## W6Mo3Cr3C7N5 in P1
r2SCAN+SOC results
mean density of states in a window of roughly ±0.4 eV centred on EF: 0.327 states/eV per atom

## Hf4SnS8Te2 in P3m1
rVV10 results
mean density of states in a window of roughly ±0.4 eV centred on EF: 0.299 states/eV per atom

## K2Mo3As3 in P-6m2, neutral H interstitial, 32-atom cell
HSE06 results
mean density of states in a window of roughly ±0.4 eV centred on EF: 0.287 states/eV per atom

## ZnPbAsSb in I212121
r²SCAN results
mean density of states in a window of roughly ±0.4 eV centred on EF: 0.138 states/eV per atom